We ran DFT (r2SCAN) on α-PbO2-type germania (at T = 600 K) and found that its median free path (heat carriers) is 23 nm, its median speed (heat carriers) is 4.3 km/s and its median lifetime (heat carriers) is 5.0 ps.